BeS (110)/CuInS2 (101) by r2SCAN+rVV10 => work of separation (WoS) 0.78 J m⁻², closest atomic contact across the interface 2.05 Å, interfacial dipole -0.61 eV
GaSb (110)/BaSnO3 (100) by r2SCAN+rVV10 => work of separation (WoS) 0.910 J m⁻², closest atomic contact across the interface 1.91 Å, interfacial dipole 0.213 eV
Cu2CdSiTe4 (001)/CuPN2 (101) by r2SCAN+rVV10 => work of separation (WoS) 1.21 J m⁻², closest atomic contact across the interface 1.93 Å, interfacial dipole -0.479 eV
SmRh (100)/Bi2MgO6 (100), lattice match 2 by r2SCAN+rVV10 (remark: this method failed a lab check: work of separation) => work of separation (WoS) 6.16 J m⁻²
TaSi2 (10-11)/Ga2Te5 (100) by r2SCAN+rVV10 (remark: this method failed a lab check: work of separation) => work of separation (WoS) 1.25 J m⁻²
NaYS2 (0001)/CuGaSe2 (101) by r2SCAN+rVV10 => work of separation (WoS) 0.505 J m⁻², closest atomic contact across the interface 2.27 Å, interfacial dipole -2.11 eV
Ag (001) in contact with rock salt-type VC (001) by r2SCAN+rVV10 => interfacial cleavage energy 1.67 J m⁻², interfacial work of adhesion (bounded above by 2γ of the metal) 1.67 J m⁻², wetting angle 73 °, equilibrium interface separation d_eq 2.36 Å
W (110) in contact with rock salt-type ZrN (001) by r2SCAN+rVV10 => interfacial cleavage energy 3.39 J m⁻², interfacial work of adhesion (bounded above by 2γ of the metal) 3.39 J m⁻², wetting angle 97.7 °, equilibrium interface separation d_eq 2.36 Å
ScRh3 (100)/PdAs2 (100) by r2SCAN+rVV10 => work of separation (WoS) 3.24 J m⁻², closest atomic contact across the interface 2.37 Å, contact potential difference -0.10 eV
MgBr2 (0001)/Sb2Te2Se (0001) by r2SCAN+rVV10 => work of separation (WoS) 0.194 J m⁻², closest atomic contact across the interface 3.74 Å, interfacial dipole -0.0696 eV
P63mc BeO(10-10) on C2/c LiTa3O8(010) by r2SCAN+rVV10 => work of separation (WoS) 1.15 J m⁻², closest atomic contact across the interface 1.68 Å, interfacial dipole -0.35 eV
Cu2ZnSiS4 (010)/LaSeF (0001) by r2SCAN+rVV10 => work of separation (WoS) 0.262 J m⁻², closest atomic contact across the interface 2.29 Å, interfacial dipole 0.279 eV
ZrC (100)/Ti2AlC (0001) by r2SCAN+rVV10 => work of separation (WoS) 3.43 J m⁻², closest atomic contact across the interface 2.22 Å, contact potential difference -0.570 eV
ThSe2 (001)/In4Te3 (100) by r2SCAN+rVV10 => work of separation (WoS) 0.779 J m⁻², closest atomic contact across the interface 2.64 Å, interfacial dipole 0.642 eV
V2AlC (0001)/CaUO4 (01-12) by r2SCAN+rVV10 (remark: this method failed a lab check: work of separation) => work of separation (WoS) 2.96 J m⁻²